Computed values

We ran r2SCAN+rVV10 on 61TiO2·31HfO2·8PbO glass (remark: a learned potential made the glass) and found that its average Born effective charge of Hf is 5.34 e, its average Born effective charge of O is -2.61 e, its average Born effective charge of Pb is 3.39 e and its average Born effective charge of Ti is 5.05 e.